First-principles data

At the HSE06 level, HfSn2O6 [P-31m] shows a theoretical Eg (direct) of 4.781 eV. According to LDA, InAl2P2Bi [Cm] has a theoretical Eg (direct) of 0.557 eV. At the LDA level, Ga2SeS4 [C2/m] shows an E_f of -0.52 eV atom⁻¹. According to r2SCAN, Lu2Zn2O5 [Pnma] has a theoretical VBM–CBM gap of 2.33 eV. According to r2SCAN, Pd2MnGa [I4/mmm] has a ρλ along the worst axis of 18.8 ×10⁻¹⁶ Ω m². According to r2SCAN, Eu7H12Br2 [P-6] has a theoretical VBM–CBM gap of 0.77 eV. According to HSE06 with spin–orbit coupling, electrons in the conduction band of YAg3Te3 [R-3] has a S (900 K, doping 1e+18 cm⁻³) of -721 uV/K, a S (900 K, doping 1e+19 cm⁻³) of -524 uV/K, a S (900 K, doping 1e+20 cm⁻³) of -329 uV/K and a S (900 K, doping 1e+21 cm⁻³) of -147 uV/K. According to r2SCAN, ordered Zr0.5Ti0.5Cr2 [P-3m1] has a mean atomic volume of 14.4 Å^3/atom. At the r2SCAN level, Sr2GaTaO6 [I4/m] shows a band gap pressure coefficient of 17.5 meV/GPa, a theoretical bandgap volume deformation potential αV of -3.15 eV, a theoretical volume deformation potential of the minimum direct band gap of -3.15 eV and a modulus of hydrostatic compression of 180 GPa. At the r2SCAN with HSE06 band edges level, Al on P's site in Ca3AlP3 [Pnma] (site 4c at 0.04 0.25 0.35) shows a transition level ε(2+/+) measured from the VBM of 0.33 eV, a transition level ε(2+/+) measured down from the CBM of 1.23 eV, a transition level ε(+/0) measured from the VBM of 0.48 eV, a transition level ε(+/0) measured down from the CBM of 1.08 eV, a transition level ε(0/-) measured from the VBM of 0.99 eV and a transition level ε(0/-) measured down from the CBM of 0.57 eV. According to LDA, the (110) surface plane of zircon-type scandium orthoarsenate (4.8 Å thick layer) has a CBM depth below vacuum of 4.75 eV. At the Meep, on r2SCAN level, Sc15Ru20In4Ga [I4/m] shows a wire grid polarizer contrast ratio at 365 nm of 43.1 dB and an optical transmission through the wire-grid polarizer (WGP) at 365 nm of 62 %. At the r2SCAN level, Ni5Ir2Zn [Fmm2] shows a shear modulus of 83.2 GPa, a Young's modulus (Y) of 223 GPa, a negative ratio of transverse to axial strain of 0.34, a calculated density of 13 g/cc, a modulus of hydrostatic compression of 228 GPa and an AU of 0.52. At the r2SCAN level, SrMnAsF [P4/nmm] shows a high-frequency edge of the phonon DOS of 369 cm⁻¹, a highest long-wavelength LO phonon frequency ωLO of 364 cm⁻¹, a mean phonon frequency of 177 cm⁻¹, a Debye characteristic temperature from the first moment of the phonon spectrum of 339 K, a maximum phonon gap width Δω_max of 0 cm⁻¹ and a zero-point energy correction of 32.8 meV atom⁻¹. According to r2SCAN, Ba2MgGe2O7 [P-421m] has a valence-band separation Ev1 − Ev2 of 0.00 eV. At the SevenNet-l3i5 (machine-learned potential) level, Au2Cu2In [C2/m] shows a mean atomic volume of 16.5 Å^3/atom.